Task: estimate the r2SCAN result for YRuCuSi2 in I-4m2.
Answer: energy above hull 84 meV/atom, cohesive energy 5.45 eV/atom, states at Fermi level 0.44 per eV per atom, unenhanced Sommerfeld coefficient 5.15 mJ/(mol K²) and density 6.45 g/cm³

Task: estimate the PBEsol+DMFT result for Co2Se3 in P21/m (+1% uniaxial strain along [001], other dimensions held).
Answer: electronic heat capacity coefficient γ 8.525 mJ/(mol K²)

Task: estimate the r2SCAN result for SmFeB4 in Pbam.
Answer: energy above hull 34 meV/atom, states at Fermi level 0.21 per eV per atom, unenhanced Sommerfeld coefficient 3.00 mJ/(mol K²), density 6.90 g/cm³ and net moment without 4f moments 1.56 μB per formula unit

Task: estimate the r²SCAN+U result for ZnMoF6 in R-3.
Answer: isochoric heat capacity (50 K) 36.8 J/(mol K), isochoric heat capacity (100 K) 89.6 J/(mol K), isochoric heat capacity (200 K) 145.6 J/(mol K), isochoric heat capacity (298 K) 169.6 J/(mol K), isochoric heat capacity (600 K) 190.4 J/(mol K) and isochoric heat capacity (1000 K) 196.0 J/(mol K)

Task: estimate the r2SCAN result for Ba3LaRh2O9 in P-3m1.
Answer: energy above hull 8 meV/atom, cohesive energy 5.36 eV/atom, states at Fermi level 0.33 per eV per atom, unenhanced Sommerfeld coefficient 11.7 mJ/(mol K²) and density 6.80 g/cm³

Q: What does r²SCAN, harmonic, at constant volume give for Ti2TlC in P63/mmc?
A: The harmonic heat capacity at 298 K by r2SCAN is 81.2 J/(mol K).

Q: What does r²SCAN+DMFT at 600 K with a fixed double counting give for Ti7Mn8In in Pm-3m (double counting: fixed, bands: r2scan, kelvin: 600)?
A: The magnetic ions' share of the states at the poorer edge of the gap by DMFT, taken as 0 if there is no gap or a wide band sets it is 0.00 % and the electronic heat capacity coefficient by DMFT is 125 mJ/(mol K²).

Task: estimate the PBEsol+DMFT result for Ta2CrRu in P4/mmm.
Answer: electronic heat capacity coefficient γ 4.012 mJ/(mol K²)

Task: estimate the PBEsol+DMFT result for PtAlNi in P3m1.
Answer: electronic heat capacity coefficient γ 7.803 mJ/(mol K²)

Task: estimate the r2SCAN result for La2Mg16Al in R3m.
Answer: energy above hull 19 meV/atom, cohesive energy 2.14 eV/atom, states at Fermi level 0.29 per eV per atom, unenhanced Sommerfeld coefficient 13.1 mJ/(mol K²) and density 2.50 g/cm³

Task: estimate the r2SCAN result for Ti4SiPN2 in P-6m2.
Answer: energy above hull 81 meV/atom, cohesive energy 5.96 eV/atom, states at Fermi level 0.35 per eV per atom, unenhanced Sommerfeld coefficient 6.48 mJ/(mol K²) and density 4.72 g/cm³

Task: estimate the PET-MAD, harmonic, at constant volume, on a structure that the potential relaxed and DFT didn't result for ZnAl2SiO6 in Cmce.
Answer: harmonic heat capacity at 298 K by a learned potential 164 J/(mol K)

Q: What does r²SCAN, harmonic, at constant volume give for MgZr8Al2Pb3SnN4 in Pm?
A: The harmonic heat capacity at 298 K by r2SCAN is 420 J/(mol K).

Q: What does PBEsol+DMFT give for ordered Ti0.25Zr0.75Se1.5Te0.5 in P3m1 (at 4.5 GPa)?
A: The electronic heat capacity coefficient γ is 1.590 mJ/(mol K²).

Q: What does r2SCAN give for Zr13Pt2 in P-1?
A: The energy above hull is 68 meV/atom, the cohesive energy is 5.96 eV/atom, the states at Fermi level is 1.00 per eV per atom, the unenhanced Sommerfeld coefficient is 35.6 mJ/(mol K²), the density is 7.90 g/cm³ and the formation energy with spin-orbit coupling is -0.268 eV/atom.

Q: What does r²SCAN, harmonic give for ScSe2 in C2/m?
A: The ratio of the lowest phonon gap's upper edge to its lower (1 if there is no gap) by r2SCAN is 1, the zero-point energy by r2SCAN is 30.1 meV per atom and the vibrational entropy at 298 K by r2SCAN is 102.3 J/(mol K).